DFT results

Calculations on Ba3 Mg3 Sr1 in Cmmm with r2SCAN meta-GGA yield a field gradient Vzz (Sr) of 1.93 ×10²¹ V/m², a field gradient's asymmetry (Sr) of 0.90, a quadrupole coupling size (Sr) of 14.3 MHz and a highest NQR line (Sr) of 2.21 MHz.
Calculations on Ag1 Ba1 Gd1 Se3 in Cmcm with r²SCAN+rVV10 yield an energy above hull of 0.0 meV/atom, a cohesive energy of 4.77 eV/atom and a density of 6.56 g/cm³.
With r2SCAN meta-GGA, we obtain for Ag4Zn8Ge in Pmm2 an electrons per atom (filled shells, Ag 4d) of 9.9, a band centre from the Fermi level (filled shells, Ag 4d) of -5.37 eV, an electrons per atom (filled shells, Zn 3d) of 10, a band centre from the Fermi level (filled shells, Zn 3d) of -7.81 eV, an electrons per atom (filled shells, Ge 4s) of 1.8 and a band centre from the Fermi level (filled shells, Ge 4s) of -8.31 eV.
Calculations on τ-manganese aluminum in P4/mmm with r2SCAN meta-GGA yield a mean on site force constant (Mn) of 137 N/m and a mean on site force constant (Al) of 134 N/m.
With r2SCAN meta-GGA, we obtain for BaPd3Ge in Imma a states at the Fermi level of 0.43 per eV per atom.
With r2SCAN meta-GGA, we obtain for SrPdRuO6 in P312 a volume of 13.8 Å³/atom.
Calculations on the Cd(10-10)/ML HfS₂ contact with r²SCAN+rVV10 with HSE06 band edges (remark: this method failed a lab check: a barrier's change between two contacts, against spectra) yield an electron barrier of 0.24 eV and a hole barrier of 1.814 eV.
Calculations on Ba1 Ir3 Si2 in P6/mmm with r2SCAN meta-GGA yield a permittivity at 633 nm (ε1) of -2.6 and a permittivity at 633 nm (ε2) of 12.
Calculations on Ca2 Hf1 N2 in R-3m with r²SCAN+rVV10 yield a computed band gap of 0.00 eV.
Calculations on zinc on the gallium site (site 1 of 2) in ordered Ga₀.₇₅Al₀.₂₅P in C222₁ (1 in 12) with r2SCAN meta-GGA (remark: doubtful) yield a substitution energy of 1.06 eV.
With r²SCAN+rVV10, we obtain for Sc1 Te2 Tl1 in R-3m (remark: without LO-TO splitting) a highest zone-center phonon of 237 cm-1.
Calculations on C3 Mo2 Ti4 Zn3 in C2/c with r2SCAN meta-GGA yield an electrons per atom (filled shells, C 2p) of 3.3 and a band centre from the Fermi level (filled shells, C 2p) of -4.26 eV.
Calculations on K3Lu(PO4)2 in P21/m with r2SCAN meta-GGA yield an elastic constant (C44) of 40.9 GPa, an elastic constant (C55) of 34.7 GPa, an elastic constant (C66) of 25.3 GPa, an elastic constant (C15) of 2.3 GPa, an elastic constant (C25) of 4.5 GPa and an elastic constant (C35) of 6.5 GPa.
Calculations on Pd2 Se3 Sn1 in P-3m1 with r2SCAN meta-GGA yield a volume of 21.2 Å³/atom.
Calculations on B2 Eu1 H14 N2 in Pbcn with r²SCAN+rVV10 yield a quadrupole coupling size (Eu) of 303 MHz, a highest NQR line (Eu) of 87.9 MHz, a field gradient Vzz (B) of -0.188 ×10²¹ V/m², a field gradient's asymmetry (B) of 0.81, a quadrupole coupling size (B) of 0.184 MHz and a highest NQR line (B) of 0.102 MHz.
With r2SCAN meta-GGA, we obtain for the interface between Bi₃Ta and a-HfSiO₄ (remark: a learned potential made the glass; this method failed a lab check: effective work function on HfO₂) an effective work function of 4.464 eV.
Calculations on La5Ta2O12 in C2/m with r²SCAN and HSE06 yield a static dielectric constant of 18.5.
With r2SCAN meta-GGA, we obtain for cubic Laves phase ZrCr₂ a lowest optical phonon at the zone centre (negative if imaginary) of 189.3 cm⁻¹.
Calculations on the (01-11) surface of SnBi2Sb2 in P-3m1 with r2SCAN meta-GGA yield a surface energy of 0.34 J/m2.
Calculations on pentacopper silicide in R32 with DFT (PBEsol) yield a density of states within about 0.2 eV of the Fermi level of 0.282 states/eV per atom.
As measured, Cs2O2 (Immm) has a density of 4.74 g/cm³ (powder, X-ray density). Calculations on caesium peroxide in Immm with r²SCAN+rVV10 yield a shear modulus of 6.4 GPa, a Young's modulus of 17.8 GPa, a Poisson ratio of 0.40, a density of 4.86 g/cm³, a hydrostatic bulk modulus of 28.4 GPa and a universal anisotropy index of 11.
Calculations on Cr1 Fe4 in Fmmm with r2SCAN meta-GGA yield a resistivity times mean free path along worst axis of 14.4 ×10⁻¹⁶ Ω m² and a spin polarisation of current of 34 %.
Calculations on Pd substituting for Cu in LaCu2Al3 in P6/mmm (1 in 18) with r2SCAN meta-GGA yield a lattice constant a of 5.458 Å, a lattice constant c of 4.109 Å, a mean distance from the doped site to its 6 nearest neighbours of 2.607 Å and a change in volume per atom of 0.320 %.
With HSE06 hybrid DFT, we obtain for H3 Na2 Rb1 in Immm (+1.5% uniaxial strain along [001], other dimensions held) a lowest optical phonon at the zone centre (negative if imaginary) of 71.62 cm⁻¹.